Simulation summary

cubic HfN(100)/orthorhombic PtO$_2$(110) contact; r²SCAN+rVV10 with HSE06 band edges (remark: this method failed a lab check: a barrier's change between two metals on one substrate); barrier height Φ$_{Bn}$: 0.94 eV; barrier height Φ$_{Bp}$: 1.17 eV
Yb$_6$Cu$_{16}$Al$_7$ (#225); r2SCAN; density of states at the Fermi level with spin-orbit coupling: 1.51 per eV per atom
La$_{12}$Sn$_5$S$_{28}$ (#1); HSE06; calculated electronic band gap E$_g$ with SOC included: 2.39 eV
SrAgGa (#44); AM05; calculated band gap: 0.0 eV
ZnZrNb$_2$O$_8$ (#3), O vacancy (V$_\text{O}$), site 2e at 0.28 0.8 0.81, in the growth that favours it most; r²SCAN with HSE06 band edges (remark: further charges may be stable); energy of defect formation with the Fermi level at the gap centre: -0.54 eV
RuIrO4 (Cmmm); r2SCAN; width of the energy range where the principal components of Re ε differ in sign: 0.00 eV; average interband dielectric loss factor ε″ over the 800–2500 nm band: 24
InGeO$_3$ (#162); r2SCAN; Fröhlich polaron constant α of conduction electrons: 1.10; electron-polaron binding energy E$_b$: 73 meV; polaron effective mass m*$_p$ (electron): 0.31 m_e; hole–LO-phonon Fröhlich coupling α$_h$: 2.11; hole polaron binding energy: 142 meV; polaron mass for holes: 1.4 m_e
Rb$_2$SeI$_2$Cl$_4$ (#87), I vacancy (V$_\text{I}$); r²SCAN+rVV10 with HSE06 band edges; E$_{ZPL}$ (electron capture, initial charge +1): 1.19 eV; classical energy barrier to non-radiative electron capture by the defect in charge state +1: 0.03 eV
CaB$_4$O$_7$ (#31), C atom occupying an O lattice site (C$_\text{O}$), site 4b at 0.23 0.86 0.66, in the growth that favours it most; r²SCAN with HSE06 band edges (remark: further charges may be stable); formation energy (charge +4, Fermi level at VBM): -3.75 eV; formation energy (charge +3, Fermi level at VBM): -1.74 eV; formation energy (charge +2, Fermi level at VBM): -0.26 eV; formation energy (charge +1, Fermi level at VBM): 1.78 eV; formation energy (charge 0, Fermi level at VBM): 3.88 eV; formation energy (charge -1, Fermi level at VBM): 6.87 eV
Fr$_2$RbAsI$_6$ (#225); r²SCAN+rVV10; highest ν$_{NQR}$(I): 224 MHz
SrCuC (#2); r2SCAN; density ρ: 5.13 g/cc; signed distance to the hull of all other phases (positive above): 47 meV/atom; energy of cohesion: 4.51 eV per atom; electronic density of states at the Fermi level N(E$_F$): 0.22 per eV per atom
NiIr$_2$ (#8); r2SCAN; Ni-site μ$_{spin}$ magnitude (incl. SOC): 0.85 μ_B; total spin magnetic moment with spin-orbit coupling: 1.38 μB per formula unit